{"compound": "SrCd2F6", "space_group": "C2/m", "method": "DFT (r2SCAN)", "cell volume (Z = 2) [Å³]": 310.9, "volume per atom [Å³]": 17.27}
{"compound": "2H-tungsten diselenide", "method": "DFT (LDA)", "cell volume [Å³]": 116.7, "number of formula units Z": 2}